crystal; space group; functional; result
FrRbTl2Cl8; I-4; r2SCAN+rVV10; band center ε_3p − E_VBM of occupied Cl states -0.82 eV
Ba3Sc2(PO4)4; P2_1/c, monoclinic; r2SCAN; "C11 69.4 GPa; C12 35.9 GPa; C13 41.9 GPa; C22 89.5 GPa; C23 26.3 GPa; C33 181 GPa"
F-43m TiPtGe(110) on R-3m RbErO2(10-14); -; r2SCAN+rVV10; "work of separation W_sep 1.30 J/m2; shortest film–substrate distance 1.87 Å; interface dipole barrier 3.29 eV"
InW3Te3; P6_3/m, hexagonal; r2SCAN+rVV10; "daylight transmission at 10 nm thickness 23 %; energy width ΔE of the hyperbolic window 0.23 eV; mean imaginary dielectric constant ε₂ due to interband transitions at wavelengths of 800 to 2500 nm 3.0"